Crystal  Space group  System  Theory  Remark  Result
Ba2YInS5  Cmc21  at 300 K  r2SCAN+rVV10  -  ω at 50% κph accumulation (100 nm grains) 54 cm⁻¹; ω at 90% κph accumulation (100 nm grains) 131 cm⁻¹
BaCaPH  P63mc, hexagonal  -  mBJ  -  me* 1.37 m_0
HfPdGe  F-43m, cubic  -  LDA  -  lowest zone-centre optic mode frequency (negative when imaginary) 176.4 cm⁻¹
Li4CaBi2  R-3m, rhombohedral  -  r2SCAN shifted to the HSE06 gap  -  calculated onset energy in excess of the band gap Eg 0.57 eV; photon energy at which the direct absorption coefficient reaches 10 μm⁻¹ 2.16 eV; direct absorption coefficient at 589 nm 7.8 per μm; ideal solar cell efficiency η (thickness L = 0.5 μm, direct absorption) 17.6 %
KNaTl2I4  P2/m, monoclinic  uniaxial [100] strain of -1.5%  HSE06  -  calculated minimum direct energy gap 3.578 eV
RuIrO4  Cmmm  -  r²SCAN  -  a-axis lattice constant 6.335 Å; lattice constant b 6.340 Å; unit cell dimension c 3.137 Å
Y4Mg5Co2  P2/m, monoclinic  -  r²SCAN  metallic, and in good metals electrons carry most of the heat  K/G 2.59; longitudinal wave speed cL 4.25 km s⁻¹; shear sound velocity 2.14 km s⁻¹; mean sound speed 2.40 km s⁻¹; Debye temperature θD 246 K; minimum phonon thermal conductivity 0.56 W m-1 K-1
SnTa3S6  P63/mcm, hexagonal  -  r2SCAN + SOC  The undoped crystal's own electrons and holes change the coefficient by 10 μV/K or more up to 10²¹ per cm³ at 300 K, up to 10²¹ at 600 K and up to 10²¹ at 900 K, and the second set's often at heavier doping and lower temperature too. Those values hang on the overlap, and on giving electrons and holes the same relaxation time. r2SCAN can close a real gap. HSE06 gives these bands no gap  undoped electrical conductivity over relaxation time along the a axis at 300 K 160 ×10¹⁸ per Ω m s; undoped electrical conductivity over relaxation time along the a axis at 600 K 160 ×10¹⁸ per Ω m s; undoped electrical conductivity over relaxation time along the a axis at 900 K 150 ×10¹⁸ per Ω m s; undoped conductivity σ along lattice vector c divided by scattering time τ at 300 K 6.3 ×10¹⁸ per Ω m s; undoped conductivity σ along lattice vector c divided by scattering time τ at 600 K 6.1 ×10¹⁸ per Ω m s; undoped conductivity σ along lattice vector c divided by scattering time τ at 900 K 6.0 ×10¹⁸ per Ω m s
CaCu3Co4O12  Im-3, cubic  -  HSE06  -  largest sphere-integrated O moment magnitude 0.15 μ_B
(10-2)-oriented LaAs2 surface  P21/c, monoclinic  outermost layer As, subsurface LaAs  r2SCAN+rVV10  -  surface energy 0.77 J m⁻²
BaPdSn2  R-3m, rhombohedral  -  r²SCAN  -  shear modulus G 27.1 GPa; tensile modulus 69.7 GPa; negative ratio of transverse to axial strain 0.29; mass density 6.94 g cm⁻³; inverse volume compressibility 52.9 GPa; Ranganathan–Ostoja-Starzewski anisotropy index 2.0
I4/mmm Bi2O2Se(103)/P-421m BaSe3(100) junction  -  -  r2SCAN+rVV10  -  interfacial work of separation 0.561 J m⁻²; minimum interfacial distance 2.56 Å; interfacial dipole -0.484 eV